First-principles data

NiInO₃ (Cmcm, No. 63) by r2SCAN+U → G 71 GPa, tensile modulus 187 GPa
Pd2SbTe2 (P63/mmc) by r2SCAN+rVV10 → G 28.5 GPa, tensile modulus 75.2 GPa, Poisson ratio (ν) 0.32, theoretical density 8.56 g cm⁻³, bulk modulus of elasticity 67.1 GPa, universal elastic anisotropy index 0.41
VCr₈ (I4/mmm, No. 139) by DFT-r2SCAN → G 104 GPa, tensile modulus 242 GPa, Poisson ratio (ν) 0.16, theoretical density 6.65 g cm⁻³, bulk modulus of elasticity 118 GPa, universal elastic anisotropy index 0.24
BaNiFeF₇ (Cc, No. 9) by r2SCAN+U → G 31.7 GPa, tensile modulus 81.8 GPa, Poisson ratio (ν) 0.29, theoretical density 4.87 g cm⁻³, bulk modulus of elasticity 65.2 GPa, universal elastic anisotropy index 0.46
La₄Si₄I₃ (C2/m, No. 12) by r2SCAN+rVV10 → G 25.1 GPa, tensile modulus 64.0 GPa, Poisson ratio (ν) 0.27, theoretical density 5.36 g cm⁻³, bulk modulus of elasticity 47.1 GPa, universal elastic anisotropy index 0.37
Cu3Pa7O19 (P63/m) by r2SCAN+U → G 45.7 GPa, tensile modulus 124 GPa
(NH₄)₂C₈O₄F₄ (C2/m, No. 12) by r2SCAN+rVV10 → G 9.9 GPa, tensile modulus 27.0 GPa, Poisson ratio (ν) 0.36, theoretical density 1.98 g cm⁻³, bulk modulus of elasticity 25.2 GPa, universal elastic anisotropy index 9.3
La₆BiAs₂Se₃ (C2/m, No. 12) by r2SCAN+rVV10 → G 38.8 GPa, tensile modulus 98.0 GPa, Poisson ratio (ν) 0.26, theoretical density 6.61 g cm⁻³, bulk modulus of elasticity 69.0 GPa, universal elastic anisotropy index 1.6
Nd4SmTbTa2N8 (C2) by DFT-r2SCAN → G 110 GPa, tensile modulus 271 GPa
beta′-LiNiPO₄ by r2SCAN+U → G 72 GPa, tensile modulus 183 GPa
Ag₂In₂GeSe₆ (Cc, No. 9) by r2SCAN+rVV10 → G 16.4 GPa, tensile modulus 42.6 GPa, Poisson ratio (ν) 0.30, theoretical density 5.75 g cm⁻³, bulk modulus of elasticity 34.6 GPa, universal elastic anisotropy index 0.33
HfFeCoSn (F4̄3m, No. 216) by DFT-r2SCAN → G 92.6 GPa, tensile modulus 230 GPa, Poisson ratio (ν) 0.24, theoretical density 11.2 g cm⁻³, bulk modulus of elasticity 149 GPa, universal elastic anisotropy index 0.07
LiNiTiO₄ (Imma, No. 74) by r2SCAN+U → G 68 GPa, tensile modulus 174 GPa
bromargyrite (AgBr) by DFT-r2SCAN → G 10.1 GPa, tensile modulus 28.3 GPa, Poisson ratio (ν) 0.40, theoretical density 6.44 g cm⁻³, bulk modulus of elasticity 45.5 GPa, universal elastic anisotropy index 0.70 [expt.: shear modulus = 8.78 GPa (rock salt, single crystal, 300 K, Hill average of measured single-crystal constants, ultrasonic pulse), Young's modulus = 24.7 GPa, Poisson's ratio = 0.399, density = 6.44 g/cm³ (cubic), bulk modulus = 40.5 GPa (rock salt, single crystal, 300 K, adiabatic, from single-crystal elastic constants, ultrasonic pulse)]
Ti₂MoRu (P4/mmm, No. 123) by DFT-r2SCAN → G 78.2 GPa, tensile modulus 208 GPa, Poisson ratio (ν) 0.33, theoretical density 8.08 g cm⁻³, bulk modulus of elasticity 204 GPa, universal elastic anisotropy index 0.17
TaCr₂B₄ (Immm, No. 71) by DFT-r2SCAN → G 216 GPa, tensile modulus 499 GPa, Poisson ratio (ν) 0.16, theoretical density 8.70 g cm⁻³, bulk modulus of elasticity 241 GPa, universal elastic anisotropy index 0.19
Ag2CuSnSe4 (I-4) by r2SCAN+rVV10 → G 12.0 GPa, tensile modulus 33.7 GPa, Poisson ratio (ν) 0.41, theoretical density 5.92 g cm⁻³, bulk modulus of elasticity 59.8 GPa, universal elastic anisotropy index 1.3
Mn₂TiGa (P4/mmm, No. 123) by DFT-r2SCAN → G 73.7 GPa, tensile modulus 180 GPa, Poisson ratio (ν) 0.22, theoretical density 6.95 g cm⁻³, bulk modulus of elasticity 106 GPa, universal elastic anisotropy index 0.96
Ca₃Co(SeO₃)₄ (I4₁/a, No. 88) by r2SCAN+U → G 14.9 GPa, tensile modulus 40.8 GPa, Poisson ratio (ν) 0.37, theoretical density 3.51 g cm⁻³, bulk modulus of elasticity 51.1 GPa, universal elastic anisotropy index 0.95
Sc₂Si₉B₃₆C (Cm, No. 8) by DFT-r2SCAN → G 139 GPa, tensile modulus 329 GPa, Poisson ratio (ν) 0.18, theoretical density 2.59 g cm⁻³, bulk modulus of elasticity 173 GPa, universal elastic anisotropy index 0.26
CsLaZnTe₃ (Cmcm, No. 63) by DFT-r2SCAN → G 8 GPa, tensile modulus 20 GPa